orthorhombic AlGa₂Sb₂P in Imm2 by DFT (LDA) → unit-cell volume (12 atoms) 299.5 Å³, volume per atom 24.96 Å³
tetragonal GaIn₃P₂As₂ in P4̄m2 by rev-vdW-DF2 → cell volume V 209.0 Å³, number of formula units Z 1, volume per atom 26.12 Å³
orthorhombic MgO₂ in Cmcm by MACE-MPA-0+D3(BJ) (machine-learned potential) → unit cell volume 124.7 Å³, number of atoms in the cell 12
tetragonal SmPr₄N₅ in I4 by DFT-r2SCAN → volume of the conventional unit cell 349.0 Å³, number of formula units Z 2
tetragonal Al₂RuNi in I4̄m2 by MACE-MPA-0 (machine-learned potential) → cell volume V 104.0 Å³, number of formula units Z 2, volume per atom 13.00 Å³
orthorhombic GaPdF₇ in C222₁ by r2SCAN+rVV10 → unit-cell volume 410.4 Å³, number of atoms in the cell 36
tetragonal TlAgCs₂Cl₂F₄ in I4/mmm by r2SCANh → cell volume V (20 atoms) 468.6 Å³
hexagonal Al₃CoRu₂Ti₃ in P6̄2m by MACE-MPA-0 (machine-learned potential) → cell volume 131.2 Å³, number of formula units Z 1
orthorhombic MoTi in Cmmm by DFT (LDA) → conventional cell volume (4 atoms) 60.44 Å³, volume per atom 15.11 Å³
K4TiRuO6 in Amm2 by DFT-r2SCAN → cell volume V (24 atoms) 387.6 Å³, volume per atom 16.15 Å³
CaSrBiAsO6 in R3 by PET-MAD-S 1.6 (machine-learned potential) → unit cell volume (hexagonal axes) 399.0 Å³, number of atoms in the cell 30
rhombohedral HfCl₂ in R3m by BEEF-vdW → unit-cell volume (hexagonal axes) 199.1 Å³, number of formula units Z 3
orthorhombic CaGe in Cmcm by DFT-r2SCAN → cell volume V (Z = 8) 394.1 Å³
cubic AlSe₂ in Pa3̄ by rev-vdW-DF2 → unit cell volume 241.5 Å³, number of atoms in the cell 12
monoclinic Ta₅TiC₃ in C2/m by DFT-r2SCAN → unit cell volume (36 atoms) 498.2 Å³
tetragonal NiLaCa₂Ba in P4/mmm by DFT-r2SCAN → cell volume V 186.4 Å³, number of formula units Z 1